First-principles data

[DFT (r2SCAN)] ScMnC2 [P63/mmc]: conventional cell volume = 85.12 Å³, number of formula units Z = 2, volume per atom = 10.64 Å³